Calculated properties

With r2SCAN+SOC, we obtain for Zn substituting for Al (4-fold site) in LuAl3C3 (space group P63/mmc) (4.17% Zn) a computed gap between filled and empty levels of 0.000 eV.
Calculations on a neutral iodine-site vacancy (V_I) (site 2 of 2) in monoclinic SnI2O6F2 (space group P2_1, #4) (supercell of 44 atoms) with HSE06+D3(BJ) yield a computed gap between filled and empty levels of 3.211 eV, a net spin moment of the cell of 1 μB and a largest spin moment on one atom of 0.347 μB.
With LC-ωPBE, we obtain for B substituting for Ge in Sr2GeO4 (space group P21/c) (1 in 4) a computed gap between filled and empty levels of 8.304 eV, a net spin moment of the cell of 1 μB and a largest spin moment on one atom of 0.613 μB.
With DD-RSH-CAM, we obtain for Rh substituting for Ge in rutile GeO2 (space group P42/mnm) (1 in 8) a computed gap between filled and empty levels of 3.736 eV and a net spin moment of the cell of 1 μB.
Calculations on gold replacing tin (Au_Sn) in Cu3Au-type SnPd3 (12.5% Au doping) with r2SCAN+rVV10 yield a computed gap between filled and empty levels of 0.000 eV.
With optPBE-vdW, we obtain for zinc replacing indium (Zn_In) (site 1 of 2) in triclinic In2HgCu2S5 (space group P1, #1) (1/8 substitution) a computed gap between filled and empty levels of 0.000 eV.
Calculations on thallium replacing indium (Tl_In) in tetragonal GaInCuAgSe4 (space group I-4, #82) (1/4 substitution) with r2SCAN-L yield a computed gap between filled and empty levels of 0.017 eV.
With LDA, we obtain for a neutral platinum antisite on the selenium site (Pt_Se) (site 3 of 4) in a sheet of PtHf2Se4Te2 (supercell of 27 atoms) a computed gap between filled and empty levels of 0.044 eV.